Computed values

| Compound | Space group | Method | Result |
|---|---|---|---|
| triclinic HfNbTaTiC4 | No. 2 | HSE06 | cell volume V 177.7 Å³; number of formula units Z 2 |
| tetragonal SrHf2Pt2 | No. 139 | PET-OMat-S (machine-learned potential) | conventional cell volume (Z = 2) 238.0 Å³; volume per atom 23.80 Å³ |